At the MACE-MPA-0 (machine-learned potential) level, TaCs2OBrCl4 (I4mm) shows a cell volume (Z = 2) of 606.6 Å³.

At the PET-OMat-S (machine-learned potential) level, YIr (P63/mmc) shows a unit cell volume (4 atoms) of 92.39 Å³.

According to r2SCAN+U, TbCrO4 (P21/c) has a cell volume V (Z = 4) of 295.0 Å³.

At the GGA-PBE level, Ba2SeS (R-3m) shows a unit-cell volume (hexagonal axes) of 419.9 Å³ and a number of formula units Z of 3.

According to vdW-DF-cx, L11 CuPt (R-3m) has a unit cell volume (hexagonal axes, 6 atoms) of 81.37 Å³.

At the r2SCAN meta-GGA level, Ga10Ni17Ba3 (R-3m) shows a unit-cell volume (hexagonal axes, Z = 3) of 1390 Å³.

According to r2SCAN+D3(BJ), Sr2SCl2 (R-3m) has a unit cell volume (hexagonal axes, 15 atoms) of 445.6 Å³.

According to HISS, Ti2TaNbNi2Al10 (I4/mmm) (remark: doubtful) has a conventional cell volume of 486.1 Å³ and a number of formula units Z of 2.